DFT results

r2SCAN with HSE06 band edges run on BaSi(PO₄)₂ in C2/m, aluminum-on-silicon substitution, in the growth that favours it most (remark: further charges may be stable) finished: defect formation energy at the valence band maximum (q = 0) = 1.15 eV, defect formation energy at the valence band maximum (q = -1) = 2.65 eV
r2SCAN with HSE06 band edges run on YAlF₆ in Fm-3m, native fluorine interstitial, in the growth that favours it most finished: defect formation energy at the valence band maximum (q = 0) = 1.79 eV, defect formation energy at the valence band maximum (q = -1) = 4.77 eV